Computed values

crystal & symmetry & observed & method & result \\
\hline
orthorhombic La$_{3}$Ti$_{2}$O$_{7}$ & Fmmm, orthorhombic & - & r2SCAN+U & energy above hull 104 meV/atom; states at Fermi level 0.19 per eV per atom; unenhanced Sommerfeld coefficient 5.4 mJ/(mol K²); density 6.47 g/cm³ \\
orthorhombic AgIn$_{3}$Bi$_{2}$ & Cmcm, orthorhombic & - & r2SCAN+rVV10 & energy above hull 132 meV/atom; cohesive energy 2.61 eV/atom; states at Fermi level 0.36 per eV per atom; unenhanced Sommerfeld coefficient 5.04 mJ/(mol K²); density 8.89 g/cm³; formation energy with spin-orbit coupling 0.092 eV/atom \\
NiPd2Zn4 & I4/mmm & - & r2SCAN & energy above hull 76 meV/atom; cohesive energy 3.04 eV/atom; states at Fermi level 0.36 per eV per atom; unenhanced Sommerfeld coefficient 5.88 mJ/(mol K²); density 8.87 g/cm³ \\
rhombohedral Rb$_{3}$Ce$_{3}$YS$_{8}$ & R$\bar{3}$m, rhombohedral & - & r2SCAN+rVV10 & energy above hull 18 meV/atom; cohesive energy 5.09 eV/atom; states at Fermi level 0.92 per eV per atom; unenhanced Sommerfeld coefficient 32.5 mJ/(mol K²); density 3.74 g/cm³ \\
orthorhombic W$_{3}$CrB$_{2}$ & Fmm2, orthorhombic & - & r2SCAN & energy above hull 78 meV/atom; cohesive energy 6.86 eV/atom; states at Fermi level 0.63 per eV per atom; unenhanced Sommerfeld coefficient 8.82 mJ/(mol K²); density 14.78 g/cm³; formation energy with spin-orbit coupling -0.225 eV/atom \\
orthorhombic Ce$_{2}$CuGe$_{6}$ & Amm2, orthorhombic & - & r2SCAN & energy above hull 62 meV/atom; cohesive energy 4.36 eV/atom; states at Fermi level 0.50 per eV per atom; unenhanced Sommerfeld coefficient 10.53 mJ/(mol K²); density 6.94 g/cm³ \\
hexagonal Sr$_{3}$Zn$_{3}$Bi & P6$_{3}$/m, hexagonal & - & r2SCAN & energy above hull 79 meV/atom; cohesive energy 2.21 eV/atom; states at Fermi level 0.39 per eV per atom; unenhanced Sommerfeld coefficient 6.44 mJ/(mol K²); density 5.13 g/cm³; formation energy with spin-orbit coupling -0.482 eV/atom \\
triclinic Fe$_{4}$Ni$_{7}$Zn & P$\bar{1}$, triclinic & - & r2SCAN & energy above hull 70 meV/atom; cohesive energy 4.46 eV/atom; states at Fermi level 0.68 per eV per atom; unenhanced Sommerfeld coefficient 19.2 mJ/(mol K²); density 8.66 g/cm³ \\
cubic TaFe$_{4}$Ga & F$\bar{4}$3m, cubic & - & r2SCAN & energy above hull 93 meV/atom; cohesive energy 4.97 eV/atom; states at Fermi level 0.46 per eV per atom; unenhanced Sommerfeld coefficient 6.48 mJ/(mol K²); density 10.16 g/cm³; formation energy with spin-orbit coupling -0.057 eV/atom \\
trigonal SrCaCu$_{2}$P$_{2}$ & P$\bar{3}$m1, trigonal & - & r2SCAN & energy above hull 1 meV/atom; cohesive energy 4.05 eV/atom; states at Fermi level 0.05 per eV per atom; unenhanced Sommerfeld coefficient 0.66 mJ/(mol K²); density 4.50 g/cm³ \\
hexagonal TaWSe$_{4}$ & P$\bar{6}$m2, hexagonal & W0.50Ta0.50Se2 (alloy, CdCl2 type, R-3m): density 8.999 g/cm³ (powder, X-ray density) & r2SCAN+rVV10 & energy above hull 15 meV/atom; cohesive energy 5.35 eV/atom; states at Fermi level 0.25 per eV per atom; unenhanced Sommerfeld coefficient 3.54 mJ/(mol K²); density 8.77 g/cm³; formation energy with spin-orbit coupling -0.748 eV/atom \\
monoclinic Nb$_{2}$Ga$_{3}$Al$_{4}$ & C2/m, monoclinic & - & r2SCAN & energy above hull 104 meV/atom; cohesive energy 4.28 eV/atom; states at Fermi level 0.35 per eV per atom; unenhanced Sommerfeld coefficient 7.38 mJ/(mol K²); density 5.80 g/cm³ \\